Computed values

* KTlI$_{2}$ in R3m, #160: SevenNet-l3i5 (machine-learned potential) unit-cell volume (hexagonal axes) 547.8 Å³, number of atoms in the cell 12
* PtAg$_{2}$Hg$_{2}$Cu$_{3}$ in Pmmm, #47: SevenNet-0 (machine-learned potential) unit-cell volume (Z = 1) 131.7 Å³
* GaTe in I4/mmm, #139: r²SCAN+rVV10 unit-cell volume (8 atoms) 197.8 Å³, volume per atom 24.73 Å³
* SrZn$_{2}$F$_{6}$ in P$\bar{3}$1m, #162: r²SCAN unit-cell volume (Z = 1) 127.2 Å³
* LiScAlBiO6 in R3: GGA-PBEsol unit-cell volume (hexagonal axes, 30 atoms) 328.6 Å³
* CaCeSi$_{4}$ in P6/mmm, #191: r²SCAN unit-cell volume (Z = 1) 119.2 Å³
* In$_{8}$SnPb in C2/m, #12: r²SCAN unit-cell volume 540.8 Å³, number of formula units Z 2
* Pb$_{2}$ScTaO$_{6}$ in Pmm2, #25: GGA-PBE unit-cell volume 141.9 Å³, number of atoms in the cell 10
* CoAg in P6$_{3}$/mmc, #194: EAM (force field) unit-cell volume (4 atoms) 57.11 Å³
* Ag$_{5}$AuSn$_{2}$ in Pm, #6: GGA-PBE unit-cell volume (8 atoms) 157.0 Å³, volume per atom 19.62 Å³
* CuAg$_{3}$Cd$_{2}$Sn$_{2}$Se$_{8}$ in C2, #5: GGA-PBEsol unit-cell volume (Z = 2) 844.5 Å³
* Th$_{3}$RuTe$_{2}$ in C2/m, #12: r²SCAN unit-cell volume (Z = 4) 739.7 Å³
* Cs2HgPbSe4 in I-4: LDA unit-cell volume 545.3 Å³, number of atoms in the cell 16
* CaFe$_{2}$HfO$_{6}$ in R3, #146: GGA-PBEsol (remark: not the ground state; doubtful) unit-cell volume (hexagonal axes) 322.1 Å³, number of atoms in the cell 30
* MgAl2O4 spinel in Fd-3m: r²SCAN unit-cell volume (Z = 8) 527.0 Å³
* orthorhombic PtSi in Pnma: PET-OMat-S (machine-learned potential) unit-cell volume 122.5 Å³, number of formula units Z 4